First-principles data

Sc₅Ti₃N₈ (R-3m)
functional: r2SCAN+DMFT at 600 K with no U on the anions, paramagnetic
energy of the lowest plasmon by DMFT, for the best-conducting or the mean polarisation: 1.84 eV